When Pm-3m TiIr3(110) on P21/m ZrSe3(001) is calculated with r2SCAN+rVV10 (remark: this method failed a lab check: work of separation), the work per unit area to separate the interface into two free surfaces is 2.43 J/m2.
When a film of fluorite-type PrH2(111) on hexagonal AlN(10-10) is calculated with r2SCAN+rVV10 (remark: this method failed a lab check: work of separation), the work per unit area to separate the interface into two free surfaces is 1.53 J/m2.
We ran r2SCAN+rVV10 on the Zr(0001)/BaF2(111) interface (remark: this method failed a lab check: a work of adhesion's change between two substrates) and found that its reversible work per unit area to separate the interface into two free surfaces is 0.81 J/m2, its adhesion work (no more than twice the surface energy of the metal) is 0.81 J/m2 and its Young's contact angle is 126 degrees.
When P4/nmm HfSiS(001) on Im-3m W(100) is calculated with r2SCAN+rVV10, the work per unit area to separate the interface into two free surfaces is 2.55 J/m2, the d_min (film–substrate) is 2.33 Å and the ΔΦ (HfSiS relative to W) is 0.383 eV.
When R-3m Pt2Te3(0001) on Fm-3m Co(110) is calculated with r2SCAN+rVV10, the work per unit area to separate the interface into two free surfaces is 1.69 J/m2, the d_min (film–substrate) is 2.54 Å and the ΔΦ (Pt2Te3 relative to Co) is 0.0922 eV.
We ran r2SCAN+rVV10 on R3m InSe(0001) on P-3m1 SrMg2As2(0001) and found that its work per unit area to separate the interface into two free surfaces is 0.32 J/m2, its d_min (film–substrate) is 2.88 Å and its interfacial dipole shift is 0.11 eV.
When Fm-3m BaS(100) on Pm-3m BaZrO3(100) is calculated with r2SCAN+rVV10, the work per unit area to separate the interface into two free surfaces is 1.04 J/m2, the d_min (film–substrate) is 2.64 Å and the interfacial dipole shift is 0.275 eV.
When a film of tetragonal Hf3Si2(100) on orthorhombic PtSi(011) is calculated with r2SCAN+rVV10, the work per unit area to separate the interface into two free surfaces is 3.51 J/m2, the d_min (film–substrate) is 2.35 Å and the ΔΦ (Hf3Si2 relative to PtSi) is -1.65 eV.